First-principles data

Compound & Space group & System & Method & net spin moment [μB per atom] \\
\hline
TiVS2Te2 & P-6m2 & on the lattice of TiMoS2Te2 & LDA & 0.1 \\
monoclinic nickel iridium selenide NiIrSe4 & P2/m & - & r2SCAN+rVV10 & 0.0 \\